Calculated properties

[SevenNet-l3i5 (machine-learned potential)] FeCo4In5 (space group P4/mmm): unit cell volume = 155.4 Å³, number of formula units Z = 1
[PBEsol] PbZn4Se5 (space group I-4m2, tetragonal): cell volume = 500.9 Å³, number of atoms in the cell = 20, volume per atom = 25.05 Å³
[r2SCAN] MgHg3Se2Te2 (space group Cmm2): cell volume V (16 atoms) = 507.8 Å³
[r2SCAN+rVV10] Be2B3N7 (space group P-62m, hexagonal): conventional cell volume (Z = 1) = 106.8 Å³, volume per atom = 8.900 Å³
[PBEsol] ZrSiGe2 (space group P3m1, trigonal): cell volume V (Z = 2) = 198.5 Å³
[r2SCAN+rVV10] Ag2CdSiO4 (space group I-42m, tetragonal): cell volume V = 223.1 Å³, number of formula units Z = 2
[PET-OMat-S (machine-learned potential)] Cu2InFeSe4 (space group I-42m, tetragonal): cell volume = 373.4 Å³, number of formula units Z = 2, volume per atom = 23.34 Å³
[PBEsol] Mo3NbAl2N2 (space group P3m1, trigonal): unit cell volume (Z = 1) = 103.3 Å³
[PBE0] SrMgSnSe4 (space group Fdd2, orthorhombic): cell volume V (Z = 32) = 6548 Å³
[PBEsol] Cu2SnTe3 (space group Imm2, orthorhombic): unit cell volume (Z = 2) = 335.5 Å³
[r2SCAN] SrCu2Al9 (space group I41/amd, tetragonal): conventional cell volume = 818.9 Å³, number of atoms in the cell = 48, volume per atom = 17.06 Å³
[PBEsol] Zr6C (space group P-31m, trigonal): volume of the unit cell = 143.1 Å³, number of formula units Z = 1, volume per atom = 20.44 Å³
[EAM (force field)] AuCu2Al (space group P21/m, monoclinic): volume of the unit cell = 116.9 Å³, number of formula units Z = 2
[MS1] Cu2CoAl4 (space group P4/mmm, tetragonal): unit cell volume (Z = 1) = 94.96 Å³
[PBEsol] MgY2C2 (space group P-6m2, hexagonal): conventional cell volume (Z = 1) = 89.44 Å³, volume per atom = 17.89 Å³
[rigid-ion Morse (force field)] SnGeSi2O8 (space group Immm, orthorhombic): volume of the unit cell = 227.5 Å³, number of formula units Z = 2
[MS-PBEl] fluorite-type SnO2: unit-cell volume = 132.9 Å³, number of formula units Z = 4
[PBEsol] GaSbO4 (space group Pnc2, orthorhombic): cell volume = 128.3 Å³, number of atoms in the cell = 12
[PBEsol] cubic double perovskite Rb2AgSbBr6: unit cell volume = 1345 Å³, number of formula units Z = 4
[PBEsol] Ba6S5 (space group C2/m, monoclinic): unit cell volume (22 atoms) = 758.6 Å³
[r2SCAN+rVV10] Pb2TiO6 (space group P321, trigonal): volume of the conventional unit cell = 335.9 Å³, number of formula units Z = 3, volume per atom = 12.44 Å³
[PBEsol] VMnAl2B2 (space group Amm2, orthorhombic): unit cell volume (12 atoms) = 123.5 Å³
[r2SCAN] Mn4Rh5Zn (space group P4/mmm, tetragonal): cell volume (10 atoms) = 137.3 Å³, volume per atom = 13.73 Å³
[PET-OMAD-S (machine-learned potential)] Ga5P3Sb2 (space group Imm2, orthorhombic): unit cell volume = 461.3 Å³, number of formula units Z = 2
[r2SCAN] B1 LiCl: unit cell volume (8 atoms) = 135.1 Å³
[r2SCAN+rVV10] RbPa2Se5 (space group Immm, orthorhombic): volume of the conventional unit cell (16 atoms) = 456.8 Å³, volume per atom = 28.55 Å³
[r2SCAN] Si2SO3 (space group C2, monoclinic): unit cell volume (12 atoms) = 199.0 Å³
[HSE06] In5NAs4 (space group Imm2, orthorhombic): cell volume V = 506.1 Å³, number of formula units Z = 2
[r2SCAN] AcCuF6 (space group C2/m, monoclinic): unit-cell volume (Z = 2) = 202.7 Å³, volume per atom = 12.67 Å³
[PET-OMAD-S (machine-learned potential)] NaZnSb (space group P4/nmm, tetragonal): conventional cell volume (Z = 2) = 142.8 Å³
[r2SCAN] Sc2InGe2 (space group P4/mbm): unit cell volume = 197.5 Å³, number of formula units Z = 2
[PBEsol] TiRh2Si (space group I4/mmm, tetragonal): unit cell volume = 107.3 Å³, number of atoms in the cell = 8, volume per atom = 13.41 Å³